monoclinic Pt-Pd compound Pt3Pd7 (space group C2/m) was studied in PET-OMat-S (machine-learned potential), where its conventional cell volume equals 306.6 Å³ and its number of atoms in the cell equals 20.
Within PBEsol, orthorhombic Nb-W compound NbW3 (space group Immm) is found to have a conventional cell volume of 128.5 Å³ and a number of atoms in the cell of 8.
Within PBE, tetragonal lutetium bismuth vanadium oxide LuBiV2O8 (space group I-4) is found to have a conventional cell volume (Z = 2) of 294.7 Å³.
Within r2SCAN, trigonal cadmium hydroxide chloride (space group P-3m1) is found to have a conventional cell volume (8 atoms) of 126.4 Å³.
Within r2SCAN, delta-lithium metaaluminate is found to have a conventional cell volume of 123.6 Å³ and a number of atoms in the cell of 16.
Within B3LYP, spinel CdEr2S4 is found to have a conventional cell volume of 1445 Å³ and a number of atoms in the cell of 56.
orthorhombic Sc3PS2 (space group Immm) was studied in r2SCAN, where its conventional cell volume (12 atoms) equals 217.1 Å³.
tetragonal strontium niobium oxide Sr2Nb2O5 (space group I4/mmm) was studied in r2SCAN, where its conventional cell volume (72 atoms) equals 1022 Å³.
Within SevenNet-0 (machine-learned potential), tetragonal SnC5Si2 (space group I-4) is found to have a conventional cell volume (16 atoms) of 164.2 Å³.
Within r2SCAN, tetragonal V3Cd2Cu2AgO12 (space group I4_1/a) is found to have a conventional cell volume of 1891 Å³ and a number of atoms in the cell of 160.
Within MACE-MPA-0 (machine-learned potential), WVO4 (space group Cmmm) (remark: doubtful: it relaxed to a cell whose proportions differ from the given one's by over 8%) is found to have a conventional cell volume of 138.6 Å³ and a number of formula units Z of 2.
Within PBEsol, orthorhombic lanthanum orthotantalate is found to have a conventional cell volume of 323.8 Å³ and a number of atoms in the cell of 24.
orthorhombic rhenium(IV) chloride (space group Fdd2) was studied in r2SCAN+rVV10, where its conventional cell volume (Z = 8) equals 907.6 Å³ and its volume per atom equals 22.69 Å³.
Within r2SCAN, orthorhombic Mg-Pt-Sn compound Mg2Pt2Sn (space group Immm) is found to have a conventional cell volume of 187.3 Å³, a number of formula units Z of 2 and a volume per atom of 18.73 Å³.
Within r2SCAN, cubic Zr-Ru-Rh-Ga compound ZrRuRhGa (space group F-43m) is found to have a conventional cell volume of 245.9 Å³ and a number of formula units Z of 4.
Within r2SCAN+U, triclinic manganese titanium technetium oxide Mn2TiTcO6 (space group P-1) is found to have a conventional cell volume (20 atoms) of 221.0 Å³.
rhombohedral Sb3Te4 (space group R-3m) was studied in rev-vdW-DF2, where its conventional cell volume (hexagonal axes) equals 676.8 Å³ and its number of formula units Z equals 3.
B2 IrY was studied in SevenNet-0 (machine-learned potential), where its conventional cell volume equals 40.63 Å³, its number of formula units Z equals 1 and its volume per atom equals 20.31 Å³.
Within r2SCAN, orthorhombic Ca-Ag compound CaAg (space group Cmcm) is found to have a conventional cell volume of 215.2 Å³ and a number of formula units Z of 4.
tetragonal Sc-Au-Ga compound ScAu2Ga (space group P4/mmm) was studied in r2SCAN, where its conventional cell volume equals 73.24 Å³ and its number of formula units Z equals 1.
Within r2SCAN, ScPd2Cu2 (space group C2/m) is found to have a conventional cell volume of 145.8 Å³ and a number of atoms in the cell of 10.
Within r2SCAN, cubic titanium platinum nitride Ti3PtN (space group Pm-3m) is found to have a conventional cell volume of 67.90 Å³, a number of formula units Z of 1 and a volume per atom of 13.58 Å³.
Within HSE06, trigonal Sn2GeSi5 (space group P3m1) is found to have a conventional cell volume of 190.5 Å³ and a number of formula units Z of 1.
NdPO4 (space group P21/c) was studied in r2SCAN+rVV10, where its conventional cell volume equals 291.1 Å³ and its number of formula units Z equals 4.
Within MACE-MPA-0 (machine-learned potential), tetragonal USbS (space group P4/nmm) is found to have a conventional cell volume (6 atoms) of 138.1 Å³.
Within HSE06, TaVC2 (space group P4/mmm) is found to have a conventional cell volume (4 atoms) of 40.04 Å³.
orthorhombic GaBSbP (space group I2_12_12_1) was studied in PET-OMat-S (machine-learned potential), where its conventional cell volume equals 309.0 Å³, its number of formula units Z equals 4 and its volume per atom equals 19.31 Å³.
cubic indium monoarsenide (space group Pa-3) was studied in GFN1-xTB (tight binding), where its conventional cell volume equals 385.1 Å³ and its number of atoms in the cell equals 16.
Within rigid-ion Morse (force field), orthorhombic magnesium metastannate (space group Cmcm) is found to have a conventional cell volume (Z = 4) of 219.8 Å³.
monoclinic TiTaGeSi3 (space group C2) was studied in r2SCAN, where its conventional cell volume equals 175.5 Å³, its number of atoms in the cell equals 12 and its volume per atom equals 14.62 Å³.
Within r2SCAN, Ga4Si2TeSe (space group I-4) is found to have a conventional cell volume of 391.0 Å³ and a number of formula units Z of 2.
orthorhombic C4H10N2O4 (space group Pccn) was studied in r2SCAN+D3(BJ)-ATM, where its conventional cell volume equals 669.6 Å³ and its number of formula units Z equals 4.